* Sn3PtTe8 [P-3m1]: PET-MAD-S 1.6 (machine-learned potential) (remark: doubtful: it relaxed to a cell whose proportions differ from the given one's by over 8%) conventional cell volume (Z = 1) 380.4 Å³
* LuF3 [P-3m1]: r2SCAN conventional cell volume (4 atoms) 55.26 Å³
* VMoGe4 [Cmme]: r2SCAN conventional cell volume (Z = 4) 354.5 Å³, volume per atom 14.77 Å³
* In2RuO5 [C2/m]: r2SCAN conventional cell volume (160 atoms) 1942 Å³
* Ta2NbMo3 [R-3m]: PET-OMAD-S (machine-learned potential) conventional cell volume (hexagonal axes) 305.1 Å³, number of formula units Z 3
* HfPbGe2O8 [Pmmm]: PET-MAD-S 1.6 (machine-learned potential) conventional cell volume (12 atoms) 135.1 Å³, volume per atom 11.26 Å³
* thiospinel NiRh2S4: LDA conventional cell volume 861.8 Å³, number of formula units Z 8, volume per atom 15.39 Å³
* Bi2Hg4TaF12 [P1]: r2SCAN+rVV10 conventional cell volume 1015 Å³, number of atoms in the cell 57
* ZrTa5C6 [P-3m1]: PET-OMat-S (machine-learned potential) conventional cell volume (Z = 1) 137.8 Å³
* C40 tantalum disilicide: mBEEF conventional cell volume 126.7 Å³, number of atoms in the cell 9, volume per atom 14.07 Å³
* ordered Ga0.25In0.75As0.75Sb0.25 [Pmm2]: MACE-MPA-0 (machine-learned potential) conventional cell volume (8 atoms) 238.0 Å³
* 6H-silicon carbide [P63mc]: EDIP (force field) conventional cell volume (Z = 6) 124.5 Å³